{"compound": "MnTa4", "space_group": "I4/m, no. 87", "method": "DFT-HSE06", "unit cell volume (10 atoms) [Å³]": 166.6, "volume per atom [Å³]": 16.66}
{"compound": "antiperovskite ClLi3O", "method": "optB86b-vdW", "unit-cell volume [Å³]": 57.60, "number of formula units Z": 1}
{"compound": "Cu4GeS8SiZn2", "space_group": "Amm2, no. 38", "method": "DFT-r2SCAN", "unit cell volume (32 atoms) [Å³]": 582.3}
{"compound": "AlN2Zr", "space_group": "R-3m, no. 166", "method": "DFT-PBEsol", "volume of the conventional unit cell (hexagonal axes) [Å³]": 121.7, "number of formula units Z": 3}
{"compound": "Mo3Pt", "space_group": "Pm-3m, no. 221", "method": "DFT-PBE", "unit-cell volume [Å³]": 62.95, "number of formula units Z": 1}
{"compound": "KAgC2O5", "space_group": "C2/c", "method": "r2SCANh", "volume of the unit cell (Z = 4) [Å³]": 525.6, "volume per atom [Å³]": 14.60}
{"compound": "Hg2InKSe4", "space_group": "I222, no. 23", "method": "sX-LDA", "volume of the unit cell [Å³]": 467.9, "number of formula units Z": 2, "volume per atom [Å³]": 29.24}
{"compound": "LaNO2Ti", "space_group": "I2_12_12_1, no. 24", "method": "PET-MAD-S 1.6 (machine-learned potential)", "cell volume [Å³]": 245.4, "number of formula units Z": 4}
{"compound": "Sb4Sc5Se", "space_group": "I4/m, no. 87", "method": "DFT-PBEsol", "unit-cell volume [Å³]": 470.9, "number of formula units Z": 2}
{"compound": "WO2", "space_group": "P21/c", "method": "DFT-PBEsol", "conventional cell volume [Å³]": 119.1, "number of atoms in the cell": 12}
{"compound": "F6Pb2Sr", "space_group": "Immm, no. 71", "method": "AM05", "unit cell volume (Z = 2) [Å³]": 300.3}
{"compound": "Cu2GeSe2Te", "space_group": "Imm2, no. 44", "method": "DFT-r2SCAN", "cell volume V [Å³]": 278.3, "number of atoms in the cell": 12}